{"compound": "NaAgF2", "space_group": "P63/mmc", "method": "r²SCAN", "unit cell volume (8 atoms) [Å³]": 105.6}